First-principles data

Task: estimate the LDA result for Bi2Te5 [Fdd2, No. 43].
Answer: formation energy 0.04 eV atom⁻¹

Task: estimate the r2SCAN result for Hf2VPt [P4/mmm, No. 123].
Answer: ρ × λ (worst axis) 15.6 ×10⁻¹⁶ Ω m² and current spin polarization -7 %

Q: What does r²SCAN+rVV10 give for CsAsTe [P-421c]?
A: The formation energy is -0.70 eV atom⁻¹.

Q: What does r²SCAN+U give for Ra2CrNpO6 [Fm-3m]?
A: The number of electrons in occupied 2p states per O atom is 5.0 and the centre of gravity of the occupied O 2p states with respect to the top of the valence band is -3.00 eV.

Q: What does r²SCAN+rVV10 shifted to the HSE06 gap give for C22H10Br2F4 [P-1, No. 2]?
A: The n (λ = 589 nm, E at 14° to a) is 1.55, the refractive index n at 13° from [010] (λ = 589 nm) is 2.14 and the n at 589 nm along the indicatrix axis 36° from the crystallographic c axis is 2.49.

Q: What does r²SCAN+rVV10 give for C3H7ClN6 [C2/m, No. 12]?
A: The electron density-of-states effective mass is 3.7 m_0, the N_c at 300 K is 1.8e+20 per cm³, the energy separation to the next conduction band is 0.02 eV, the hole effective mass is 5.9 m_0, the density-of-states mass m_d* for holes is 5.5 m_0 and the effective density of states in the valence band at 300 K is 3.2e+20 per cm³.

Task: estimate the HSE06 result for Cs2PbMnCl6 [Fm-3m, No. 225].
Answer: calculated minimum vertical gap between the valence and conduction bands 4.10 eV and calculated band gap including spin-orbit coupling 3.55 eV

Q: What does r2SCAN give for Au6GaSn [R-3]?
A: The imaginary dielectric function ε_2 (interband only) at 3 eV is 8.5 and the imaginary dielectric function ε_2 (interband only) at 5 eV is 4.8.

Task: estimate the r2SCAN result for CaPtAl11 [C2/m, No. 12].
Answer: Fermi-level DOS projected onto Ca 3d orbitals (per eV per Ca atom) 0.28, Fermi-level DOS projected onto Pt 5d orbitals (per eV per Pt atom) 0.22 and Fermi-level DOS projected onto Al 3p orbitals (per eV per Al atom) 0.24

Q: What does r²SCAN with HSE06 band edges give for the Zn_Ba defect in BaZn2(AsO4)2 [P21/c, No. 14] (in the growth that favours it most)?
A: The formation energy at the VBM for charge state +2 is 0.55 eV, the formation energy at the VBM for charge state 0 is 1.44 eV, the formation energy at the VBM for charge state -1 is 6.18 eV and the formation energy at the VBM for charge state -2 is 11.49 eV.

Task: estimate the r2SCAN result for La3IrGa3Si2 [P-62m].
Answer: V_zz(La) -4.87 ×10²¹ V/m², η_Q(La) 0.47, La quadrupolar coupling constant C_Q (absolute value) 24.3 MHz, highest NQR transition frequency for La 5.08 MHz, V_zz(Ga) -9.55 ×10²¹ V/m² and η_Q(Ga) 0.22

Task: estimate the r²SCAN+rVV10 result for a-Sn–Ge–O (24 at.% Sn, 9.3 at.% Ge and 66.7 at.% O) (remark: a learned potential made the glass).
Answer: mass density ρ_m 5.843 g/cm³, Young's modulus 111.482 GPa, ⟨CN_cation⟩ 5.430, mean bond distance 2.001 Å and formation energy -1.701 eV atom⁻¹